Pt2ZnAl (space group P4/mmm) by HSE06 → cell volume V (Z = 1) 57.04 Å³
ZnIn$_{3}$AsSe$_{4}$ (space group #1) by r²SCAN+D4 → cell volume (Z = 1) 247.4 Å³
Al$_{2}$SiO$_{5}$ (space group #6) by r²SCAN → volume of the conventional unit cell 690.6 Å³, number of atoms in the cell 64
PdNi$_{2}$ (space group #164) by PBEsol → unit cell volume (6 atoms) 71.96 Å³